Calculated properties

As$_2$O$_{48}$Sn$_{17}$Ti$_5$ (C2, No. 5) by r2SCANh => unit cell volume 1660 Å³, number of formula units Z 2
SSeZn$_2$ (Cm, No. 8) by DFT-r2SCAN => unit cell volume 337.5 Å³, number of formula units Z 4
Zr3W (Immm) by r2SCAN+D3(BJ)-ATM => unit cell volume 167.2 Å³, number of formula units Z 2
intermetallic CrCoPd$_2$ (P4/mmm, No. 123) by MACE-MPA-0 (machine-learned potential) => unit cell volume (Z = 1) 56.07 Å³, volume per atom 14.02 Å³
K2NaInBi2 (P-4m2) by r2SCAN+rVV10 => unit cell volume 206.9 Å³, number of atoms in the cell 6, volume per atom 34.49 Å³
intermetallic CaCoSn (P4/nmm, No. 129) by PET-OMat-S (machine-learned potential) => unit cell volume 135.2 Å³, number of formula units Z 2
intermetallic CoNiPdPt (I-4m2, No. 119) by DFT-r2SCAN => unit cell volume 105.8 Å³, number of atoms in the cell 8
Hf$_4$S$_5$Se$_2$Te (Cm, No. 8) by DFT-PBE => unit cell volume (24 atoms) 604.4 Å³
K2PtCl6-type Cl$_6$Rb$_2$W by MACE-MPA-0 (machine-learned potential) => unit cell volume 1094 Å³, number of atoms in the cell 36
MgSi(BO3)2 (R-3) by DFT-r2SCAN => unit cell volume (hexagonal axes, Z = 3) 245.7 Å³, volume per atom 8.190 Å³
Nb$_3$O$_4$S$_4$Ta$_3$ (Pm, No. 6) by DFT-PBEsol => unit cell volume 227.9 Å³, number of formula units Z 1
TlInPBi (Cc) by DFT-PBEsol => unit cell volume 511.6 Å³, number of atoms in the cell 16
CaCuP (calcium copper phosphide) (P6$_3$/mmc, No. 194) by DFT-r2SCAN => unit cell volume (Z = 2) 109.6 Å³
LiYZr$_2$O$_6$ (lithium yttrium zirconium oxide) (Pmn2$_1$, No. 31) by DFT-r2SCAN => unit cell volume 250.0 Å³, number of formula units Z 2, volume per atom 12.50 Å³
La2Cu (I4/mcm) by DFT-HSE06 => unit cell volume (12 atoms) 354.7 Å³
W2Mo2SeS7 (P1) by PET-OMat-S+D3(BJ) (machine-learned potential) => unit cell volume 214.5 Å³, number of formula units Z 1